First-principles data

| Formula | Space group | Method | Remark | Result |
|---|---|---|---|---|
| Mn2PtCu | F222 | HISS | not the ground state | unit cell volume 242.0 Å³; number of atoms in the cell 16 |
| BaZr12C9O6 | Cmcm | r²SCAN | - | unit cell volume (Z = 4) 1639 Å³ |
| Ca2Ge3O8 | C2/m | r²SCAN | - | unit cell volume (26 atoms) 302.6 Å³ |
| GaB3N4 | Imm2 | r²SCAN+D3(BJ) | - | unit cell volume 166.8 Å³; number of atoms in the cell 16; volume per atom 10.43 Å³ |
| PbSnSSe | R3m | optB88-vdW | - | unit cell volume (hexagonal axes, Z = 3) 342.3 Å³; volume per atom 28.52 Å³ |
| SrCa3Ag8 | Cm | GGA-PBEsol | - | unit cell volume 548.3 Å³; number of formula units Z 2 |
| Be7B2C3 | P63mc | r²SCANh | - | unit cell volume (24 atoms) 166.1 Å³ |
| MoIrSiGe | Pmm2 | PET-OMAD-S (machine-learned potential) | - | unit cell volume (Z = 3) 166.0 Å³ |
| CrAg5P | P4/mmm | GGA-PBEsol | not the ground state | unit cell volume (7 atoms) 119.9 Å³ |
| ZrC12 | Fm-3m | r²SCAN+rVV10+SOC | - | unit cell volume (52 atoms) 367.7 Å³ |
| Na2Si2Se5 | Cmcm | r²SCAN+rVV10 | - | unit cell volume 1894 Å³; number of formula units Z 8 |
| KBiHf2O6 | Fm-3m | r²SCAN+rVV10 | - | unit cell volume 544.6 Å³; number of atoms in the cell 40 |